First-principles data

Zn2As2O7 in C2/c | a learned potential, harmonic, on a structure that the potential relaxed and DFT didn't | ratio of the lowest phonon gap's upper edge to its lower (1 if there is no gap) by a learned potential 1.47 | zero-point energy by a learned potential 75.0 meV per atom | vibrational entropy at 298 K by a learned potential 220 J/(mol K)
brownmillerite AlMnSr2O5 | r2SCAN+U | isochoric heat capacity (50 K) 27.9 J/(mol K) | isochoric heat capacity (100 K) 76.5 J/(mol K) | isochoric heat capacity (200 K) 142.2 J/(mol K) | isochoric heat capacity (298 K) 174.6 J/(mol K) | isochoric heat capacity (600 K) 208.8 J/(mol K) | isochoric heat capacity (1000 K) 218.7 J/(mol K)
Os3RuK2O12 in C2, monoclinic | r2SCAN | energy above hull 32 meV/atom | cohesive energy 4.99 eV/atom | states at Fermi level 0.26 per eV per atom | unenhanced Sommerfeld coefficient 11.2 mJ/(mol K²) | density 6.09 g/cm³ | formation energy with spin-orbit coupling -1.309 eV/atom
Co2C in Pbcn | PBEsol+DMFT | electronic heat capacity coefficient γ 11.445 mJ/(mol K²)
Sr2PdPt3Si4 in P-4m2 | r2SCAN | energy above hull 1 meV/atom | cohesive energy 5.28 eV/atom | states at Fermi level 0.42 per eV per atom | unenhanced Sommerfeld coefficient 9.9 mJ/(mol K²) | density 8.87 g/cm³ | formation energy with spin-orbit coupling -0.933 eV/atom
NbTa2LaN6 in Cm, monoclinic | PET-MAD, harmonic, on a structure that the potential relaxed and DFT didn't | ratio of the lowest phonon gap's upper edge to its lower (1 if there is no gap) by a learned potential 1 | zero-point energy by a learned potential 66.0 meV per atom | vibrational entropy at 298 K by a learned potential 216 J/(mol K)
Ca6Si2Sb in Immm, orthorhombic | r2SCAN | energy above hull 89 meV/atom | cohesive energy 3.34 eV/atom | states at Fermi level 0.34 per eV per atom | unenhanced Sommerfeld coefficient 7.20 mJ/(mol K²) | density 2.63 g/cm³ | formation energy with spin-orbit coupling -0.628 eV/atom
Sn2Au6Sb in C2/m, monoclinic | r2SCAN | energy above hull 71 meV/atom | cohesive energy 3.29 eV/atom | states at Fermi level 0.33 per eV per atom | unenhanced Sommerfeld coefficient 6.93 mJ/(mol K²) | density 13.8 g/cm³ | formation energy with spin-orbit coupling 0.013 eV/atom
ScRuAuZn in Pmmm | r2SCAN | energy above hull 39 meV/atom | cohesive energy 4.31 eV/atom | states at Fermi level 0.22 per eV per atom | unenhanced Sommerfeld coefficient 2.04 mJ/(mol K²) | density 10.8 g/cm³ | formation energy with spin-orbit coupling -0.525 eV/atom
rocksalt SrSe in Fm-3m, cubic | r2SCAN+rVV10 | vibrational entropy (50 K) 9.8 J/(mol K) | vibrational entropy (100 K) 31.0 J/(mol K) | vibrational entropy (200 K) 61.2 J/(mol K) | vibrational entropy (298 K) 80.2 J/(mol K) | vibrational entropy (600 K) 114.6 J/(mol K) | vibrational entropy (1000 K) 140.0 J/(mol K)
ZnCo4Nb3 in R-3m, rhombohedral, lattice parameters set to Cr3Co4Zn values | PBEsol+DMFT | electronic heat capacity coefficient γ 24.472 mJ/(mol K²)
Ba2LaAg2TaO8 in P4/mmm | r2SCAN | energy above hull 32 meV/atom | cohesive energy 5.62 eV/atom | states at Fermi level 0.11 per eV per atom | unenhanced Sommerfeld coefficient 3.5 mJ/(mol K²) | density 7.54 g/cm³ | formation energy with spin-orbit coupling -2.450 eV/atom
CrCu7 in Fm-3m | r2SCAN | energy above hull 88 meV/atom | cohesive energy 3.76 eV/atom | states at Fermi level 0.33 per eV per atom | unenhanced Sommerfeld coefficient 6.32 mJ/(mol K²) | density 8.63 g/cm³
NpHgK2O6 in C2/m, monoclinic | r2SCAN | energy above hull 115 meV/atom | cohesive energy 4.23 eV/atom | states at Fermi level 0.22 per eV per atom | unenhanced Sommerfeld coefficient 5.2 mJ/(mol K²) | density 6.50 g/cm³ | formation energy with spin-orbit coupling -1.921 eV/atom
YbTcIrSi2 in I-4m2 | r2SCAN | energy above hull 0.0 meV/atom | cohesive energy 5.83 eV/atom | states at Fermi level 1.06 per eV per atom | unenhanced Sommerfeld coefficient 12.45 mJ/(mol K²) | density 10.26 g/cm³ | formation energy with spin-orbit coupling -0.881 eV/atom
Sn4AuNi3La2 in P-4m2, tetragonal | r2SCAN | energy above hull 23 meV/atom | cohesive energy 4.43 eV/atom | states at Fermi level 0.49 per eV per atom | unenhanced Sommerfeld coefficient 11.6 mJ/(mol K²) | density 8.82 g/cm³ | formation energy with spin-orbit coupling -0.606 eV/atom